1. trigonal Zr<sub>3</sub>Mn<sub>8</sub>In in P3m1, no. 156: DFT (r2SCAN) conventional cell volume (12 atoms) 198.1 Å³
2. ZnO (zinc oxide): r2SCANh conventional cell volume (4 atoms) 46.96 Å³
3. CrTiO3 in R3c: DFT (r2SCAN) conventional cell volume (hexagonal axes, Z = 6) 299.1 Å³
4. cubic Ga<sub>4</sub>As<sub>3</sub>P in P-43m, no. 215: PET-OMat-S (machine-learned potential) conventional cell volume 184.5 Å³, number of formula units Z 1
5. cubic Ge<sub>3</sub>N<sub>4</sub> (germanium nitride) in I-43d, no. 220: DFT (PBE) conventional cell volume 328.6 Å³, number of atoms in the cell 28, volume per atom 11.74 Å³
6. orthorhombic MgHfH<sub>3</sub> in Cmcm, no. 63: DFT (PBEsol) conventional cell volume 200.3 Å³, number of atoms in the cell 20
7. monoclinic Cs<sub>2</sub>HfTe<sub>3</sub> in C2/c, no. 15: DFT (r2SCAN) conventional cell volume 1094 Å³, number of atoms in the cell 24
8. Ca6N2PSb in P4/mmm: PET-OMat-S (machine-learned potential) conventional cell volume (10 atoms) 221.1 Å³, volume per atom 22.11 Å³